| Compound | Symmetry | Case | Theory | Remark | Result |
|---|---|---|---|---|---|
| C26H20O4 | P-1 | - | r2SCAN+rVV10 shifted to the HSE06 gap | - | E_onset (direct absorption, α = 1/μm) 4.99 eV; calculated offset of the absorption onset above the band gap 0.07 eV; E_onset (direct absorption, α = 10/μm) 5.23 eV; direct absorption coefficient at 589 nm 0.00 per μm; theoretical maximum power conversion efficiency of a 0.5 μm thick solar cell from direct absorption 0.0 % |
| K2Zn2AsP | P-6m2 | - | r2SCAN+rVV10 | - | electron effective mass 0.14 mₑ |
| IrNi6Au | P4/mmm | - | PBEsol+DMFT | - | largest local d moment surviving at long times in the paramagnet 0.371 μ_B; largest instantaneous d-shell magnetic moment 1.058 μ_B; mass enhancement m*/m 1.855 |
| Y2ScTe3 | Immm | - | r2SCAN+rVV10 | - | occupied Te 5p band center relative to the Fermi level -4.67 eV |
| GdMnB4 | Pbam | - | r2SCAN | - | Gd 5d PDOS per atom integrated over occupied states 2.2; occupied Gd 5d band center relative to the Fermi level -4.09 eV; Gd 4f PDOS per atom integrated over occupied states 7.1; occupied Gd 4f band center relative to the Fermi level -4.31 eV; Mn 3d PDOS per atom integrated over occupied states 5.6; occupied Mn 3d band center relative to the Fermi level -2.61 eV |
| KV(HPO3)2 | Cmc2_1 | - | r2SCAN+U shifted to the HSE06 gap | - | long-wavelength limit of the optical refractive index n∞ 1.65; ion-clamped dielectric constant 2.73; 589 nm refractive index 1.67; static electronic birefringence 0.075; optical birefringence at 589 nm 0.087; V-number 36 |
| ZrFeZn2 | Cmcm | - | r2SCAN with spin–orbit coupling | - | orbital moment per Zr atom (M ∥ c) -0.002 μ_B; orbital moment per Fe atom (M ∥ c) 0.054 μ_B |
| Cs2TlAsBr6 | Fm-3m | - | r2SCAN+rVV10 | - | calculated minimum vertical band gap in the presence of SOC 0.54 eV |
| YbAuAl | Pnma | - | r2SCAN | - | average Bader volume of Yb 16.5 Å^3; average Bader volume of Au 33.8 Å^3; average Bader volume of Al 11.6 Å^3 |
| Ba2AuCu3As4 | P-4m2 | neutral Au-on-Cu antisite (4-fold site), 40-atom cell, from the pure elements | r2SCAN+SOC | doubtful: it includes the strain energy of another functional's geometry | E_form 0.00 eV |
| Hg2Zn4S3Te3 | P3m1 | - | SG4 | - | softest optical mode frequency at q = 0 (negative if unstable) 11.19 cm⁻¹ |
| C8H6Te2 | P21/c | at 2 GPa | r2SCAN+D3(BJ) | - | direction-averaged hole mass mh (harmonic mean) 0.764 mₑ |
| RbCaMn2Br8 | P-3 | - | r2SCAN+U+rVV10 | - | μ_0M_s 0.27 T; spin polarization at EF 100 % |
| CdZnAsI | R3m | - | r2SCAN+rVV10 | - | calculated minimum vertical band gap in the presence of SOC 0.57 eV |
| Sc2ZrC2 | R-3m | - | r2SCAN | - | bare conduction-electron plasma energy Ep 3.35 eV; unscreened plasma energy (minimum over polarisation directions) 1.27 eV; position of the lowest plasmon resonance 8.55 eV; percentage of solar radiation absorbed by an opaque slab 57 %; visible light transmittance of a 10 nm film 41 %; spectral width of the hyperbolic regime 0.26 eV |
| Cd2Pb2As3N | C2 | face: (1 0 0) | r2SCAN+rVV10, with faces that a learned potential relaxed and DFT didn't | - | E_f (5 nm NP, from slabs relaxed by MLIP, not DFT) 0.266 eV per atom |
| thulium pentaphosphide | P2_1/m | hole-type charge carriers | HSE06 | - | max. power factor/τ (Seebeck magnitude ≥ 100 μV/K, T = 300 K) 3.3 ×10¹⁰ W/(m K² s); max. power factor/τ (Seebeck magnitude ≥ 100 μV/K, T = 600 K) 15 ×10¹⁰ W/(m K² s) |
| La2NTeF | I-4m2 | - | r2SCAN | - | elastic tensor component C11 148 GPa; elastic tensor component C12 34.1 GPa; elastic tensor component C13 37.5 GPa; elastic tensor component C33 102 GPa; elastic tensor component C44 18.3 GPa; elastic tensor component C66 42.4 GPa |
| Au/W metal–metal heterointerface | - | - | r2SCAN | - | interfacial energy γ 1.269 J m-2; separation work per unit interface area 3.149 J m-2 |
| hexagonal technetium(0001) deposited on orthorhombic silver sulfate (001) | - | - | r2SCAN+rVV10 | this method failed a lab check: work of separation | work per unit area to separate the interface into two free surfaces 1.82 J m-2 |
| Cu6Au5Si | Immm | - | r2SCAN | - | colour parameter L* 84; redness (a*) 4; b* (CIELAB color) 8; CIELAB chroma C* 9 |
| Cu2TaNiS4 | P-42m | - | r2SCAN+rVV10 | the magnetic order is undecided | net magnetization 0.12 Bohr magnetons per atom |
| cassiterite (tin dioxide) | - | Al_Sn–Zn_Sn pair | HSE06 | - | association energy for Al_Sn^- + Zn_Sn^- ⇌ (Al_Sn–Zn_Sn)^2- (positive if bound) 0.22 eV; association energy for Al_Sn^- + Zn_Sn^2- ⇌ (Al_Sn–Zn_Sn)^3- (positive if bound) -0.71 eV |
| V2Mn2Fe2GeSi | P-4m2 | - | r2SCAN | - | V 3d PDOS per atom integrated over occupied states 3.9; occupied V 3d band center relative to the Fermi level -2.81 eV; Mn 3d PDOS per atom integrated over occupied states 6.2; occupied Mn 3d band center relative to the Fermi level -1.85 eV; Fe 3d PDOS per atom integrated over occupied states 7.1; occupied Fe 3d band center relative to the Fermi level -2.16 eV |